{"formula": "TaSiGe2", "sg": "R3m", "xc": "PET-MAD-S 1.6 (machine-learned potential)", "conventional cell volume (hexagonal axes) [Å³]": 274.3, "number of formula units Z": 3, "volume per atom [Å³]": 22.86}
{"formula": "BeS", "sg": "P-3m1", "xc": "LDA", "volume of the unit cell [Å³]": 60.14, "number of formula units Z": 2}
{"formula": "Hf4Ti8BiSb3", "sg": "Cm, No. 8", "xc": "r²SCAN", "conventional cell volume [Å³]": 630.9, "number of formula units Z": 2}
{"formula": "WNbS2Se2", "sg": "P-6m2, No. 187", "xc": "r2SCAN+D3(BJ)", "unit cell volume (Z = 1) [Å³]": 119.5}
{"formula": "Ca3Ga2Si2", "sg": "Immm", "xc": "r²SCAN", "cell volume [Å³]": 329.4, "number of formula units Z": 2, "volume per atom [Å³]": 23.53}
{"formula": "RbKPdTeO5", "sg": "P-1, No. 2", "xc": "r²SCAN", "cell volume (18 atoms) [Å³]": 350.5}
{"formula": "C4H12Br6O4Ta2", "sg": "P-1, No. 2", "xc": "r2SCAN+D3(BJ)", "unit cell volume (Z = 1) [Å³]": 410.9}
{"formula": "Tl3LuIn2Se6", "sg": "C2/m, No. 12", "xc": "r²SCAN", "cell volume (Z = 2) [Å³]": 663.8}
{"formula": "BaCu3SbO5", "sg": "P222_1, No. 17", "xc": "r²SCAN", "conventional cell volume (Z = 2) [Å³]": 293.4}
{"formula": "Mg2Hg2ZnTe5", "sg": "R3m", "xc": "BLYP+D3", "cell volume (hexagonal axes) [Å³]": 984.5, "number of formula units Z": 3, "volume per atom [Å³]": 32.82}
{"formula": "Ag3FeCl6", "sg": "P-31m, No. 162", "xc": "r2SCAN+rVV10", "unit-cell volume (Z = 1) [Å³]": 211.7, "volume per atom [Å³]": 21.17}
{"formula": "LiCrO2", "sg": "C2/c, No. 15", "xc": "r2SCAN+U", "volume of the unit cell [Å³]": 273.3, "number of formula units Z": 8}
{"formula": "BeZnSe2", "sg": "Pmn2_1, No. 31", "xc": "PET-OMAD-S (machine-learned potential)", "unit cell volume (Z = 2) [Å³]": 155.7}
{"formula": "La4CoSi5O18", "sg": "Pm, No. 6", "xc": "r²SCAN", "cell volume (Z = 1) [Å³]": 409.1, "volume per atom [Å³]": 14.61}
{"formula": "CsRb3Pd2Se4", "sg": "Cm", "xc": "HSE06", "conventional cell volume [Å³]": 613.0, "number of formula units Z": 2, "volume per atom [Å³]": 30.65}
{"formula": "nepheline (NaAlSiO4)", "xc": "r²SCAN", "volume of the conventional unit cell (56 atoms) [Å³]": 703.9}
{"formula": "K4Cu4Fe3S8", "sg": "I222", "xc": "r²SCAN", "unit cell volume (38 atoms) [Å³]": 771.4}
{"formula": "Hf2TiCu", "sg": "P4/mmm, No. 123", "xc": "r²SCAN", "unit cell volume (Z = 1) [Å³]": 72.80}
{"formula": "Y3Fe3Sn", "sg": "Cmcm, No. 63", "xc": "MACE-MPA-0 (machine-learned potential)", "unit cell volume (28 atoms) [Å³]": 584.1}
{"formula": "BiThN", "sg": "P4/nmm", "xc": "r²SCAN", "unit-cell volume (6 atoms) [Å³]": 148.7}
{"formula": "KTa2O4Cl2F", "sg": "I4/mmm, No. 139", "xc": "r2SCAN+rVV10", "conventional cell volume [Å³]": 342.6, "number of atoms in the cell": 20}
{"formula": "SrSc2ZrO6", "sg": "R32, No. 155", "xc": "PBE", "cell volume (hexagonal axes) [Å³]": 391.4, "number of atoms in the cell": 30}
{"formula": "TaNbCN", "sg": "P6_3mc, No. 186", "xc": "AM05", "unit cell volume [Å³]": 88.19, "number of atoms in the cell": 8}
{"formula": "rocksalt NbC", "sg": "Fm-3m, No. 225", "xc": "PBE", "unit cell volume [Å³]": 90.09, "number of formula units Z": 4}
{"formula": "NaCoS2", "sg": "Pna2_1, No. 33", "xc": "r2SCAN+rVV10", "cell volume (Z = 4) [Å³]": 318.4}
{"formula": "Fe4Ni5", "sg": "I4/mmm, No. 139", "xc": "r²SCAN", "conventional cell volume [Å³]": 201.2, "number of formula units Z": 2}
{"formula": "K6Bi2O", "sg": "C2/m, No. 12", "xc": "r2SCAN+rVV10", "cell volume V (Z = 2) [Å³]": 621.9}
{"formula": "W2Sb", "sg": "P4/nmm, No. 129", "xc": "r²SCAN", "unit-cell volume [Å³]": 118.3, "number of atoms in the cell": 6}
{"formula": "LaHfSbO6", "sg": "P2_1/m, No. 11", "xc": "r2SCAN+rVV10", "cell volume V [Å³]": 480.6, "number of formula units Z": 4, "volume per atom [Å³]": 13.35}
{"formula": "NiGaSb", "sg": "R-3m, No. 166", "xc": "PBEsol", "conventional cell volume (hexagonal axes, 18 atoms) [Å³]": 317.6}
{"formula": "SrZrIrAl", "sg": "F-43m, No. 216", "xc": "PBEsol", "unit cell volume (Z = 4) [Å³]": 303.3, "volume per atom [Å³]": 18.96}
{"formula": "FeCu2", "sg": "Fm-3m, No. 225", "xc": "PET-OMat-S (machine-learned potential)", "unit cell volume [Å³]": 172.2, "number of formula units Z": 4, "volume per atom [Å³]": 14.35}